DFT (LDA) gives Y2Se2S [P-1, triclinic] an effective mass of electrons of 0.39 m₀.
DFT-r2SCAN gives PbB2S4 [I422] (remark: doubtful) an effective mass of electrons of 1.16 m₀.
DFT-r2SCAN gives YBiCu2O2Se2 [P4mm] an effective mass of electrons of 0.23 m₀.
DFT-PBEsol predicts that Ca2BaPSb [P4mm, tetragonal] has an effective mass of electrons of 0.47 m₀.
r²SCAN+rVV10 predicts that InAuSe2 [P-1, triclinic] has an effective mass of electrons of 0.27 m₀.
DFT-r2SCAN gives ordered Cd0.4Zn0.6Te [I-4m2, tetragonal] an effective mass of electrons of 0.10 m₀.
DFT-r2SCAN gives CuBaTeF [P4/nmm, tetragonal] an effective mass of electrons of 0.34 m₀.
r²SCAN+U gives Ba2LaUO6 [I4/m] an effective mass of electrons of 3.10 m₀.
r²SCAN+rVV10 predicts that C22H12S4 [P-1, triclinic] (remark: doubtful: the cell isn't fully relaxed) has an effective mass of electrons of 3.28 m₀.
r²SCAN+rVV10 gives C7H6N4NiS2 [P21/c, monoclinic] an effective mass of electrons of 39.00 m₀.
r²SCAN+U predicts that NiAgCsF5 [Imma, orthorhombic] has an effective mass of electrons of 1.10 m₀.
DFT-PBEsol predicts that Cd2AsN3 [Cmc21, orthorhombic] has an effective mass of electrons of 0.10 m₀.